Computed values

r2SCAN+rVV10 gives TiIr2Al5 [I4/mmm] a calculated energy band gap of 0.0 eV.
r²SCAN gives La2Ni2Se [R-3m] (remark: the magnetic order is undecided) a site magnetic moment (max.) of 0.24 μB, a saturation magnetization of 0.03 T, a magnitude of the spin polarisation P at the Fermi energy of 46 % and an energy gain of the FM state over the most stable alternative spin configuration of 0.0 meV per magnetic atom.
r2SCAN+rVV10 predicts that K(110) on YSi(010) (CrB structure) has an ideal work of separation of 0.57 J/m2, an interfacial work of adhesion (bounded above by 2γ of the metal) of 0.26 J/m2, a wetting angle of 0 degrees and an equilibrium interfacial distance d0 of 3.22 angstrom.
RPBE gives the Co3Ni4Al4Si14 (0001) surface [R-3m] (slab: large) an adsorption energy of atomic hydrogen at the GGA-RPBE level of -0.68 eV, an adsorption energy of atomic sulfur at the GGA-RPBE level of -1.00 eV and a RPBE adsorption energy of H relative to that of S of 0.32 eV.
r2SCAN+rVV10 gives a self-trapped hole in PdGeS3 [C2/m] (remark: no self-trapped carrier was found) a self-trapping energy of 0.00 eV.
r2SCAN+rVV10 shifted to the HSE06 gap predicts that C14H24Ag2F4O4S4 [P-1] has a n∞ of 1.70, an optical permittivity ε_opt of 2.91, a real part of the complex refractive index at 589 nm of 1.73, a long-wavelength birefringence of 0.055, a Δn at 589 nm of 0.057 and an Abbe number of 41.
r2SCAN-L predicts that Mg6Zn2N [Fm-3m] has a volume of 17 Å^3/atom.
r²SCAN predicts that La6AgGa5 [Immm] has an unscreened Drude plasma energy of 2.26 eV, a minimum unscreened plasma energy over polarizations of 2.02 eV, a first (lowest) plasmon energy of 12.21 eV, a Q_LSP (−ε′/ε″) at 633 nm of 0.20, a solar-weighted absorptance of an optically thick sample of 39 % and a daylight transmission at 10 nm thickness of 21 %.